DFT results

calcium diantimonide(011) surface in P2<sub>1</sub>/m, no. 11 by DFT-PBE → WF 4.27 eV
W<sub>5</sub>B<sub>2</sub>(111) surface in Cmmm, no. 65 by DFT-r2SCAN → WF 4.95 eV
HfZr2 in C2/m, (101) surface by DFT-r2SCAN → WF 3.78 eV
zinc-blende GaSb in F-43m, (110) surface, 6.5 Å film by DFT-PBEsol → WF 4.64 eV; vs expt.: work function 4.76 eV (single crystal, (110) face, p-type)
LiInO(110) surface in P4/mmm, no. 123, 10.4 Å thick layer by DFT-PBE → WF 3.86 eV
Ac3Sn in Pm-3m, (111) surface by DFT-PBE → WF 3.02 eV
hcp Hf in P63/mmc, (10-10) surface, 21.9 Å film by DFT-r2SCAN → WF 3.90 eV; vs expt.: Hf (P63/mmc): work function 3.53 eV (Richardson plot, bulk metal, thermionic emission)
Ag<sub>2</sub>Y<sub>3</sub>(100) surface in P4/mbm, no. 127, 12.5 Å thick layer by RPBE → WF 3.30 eV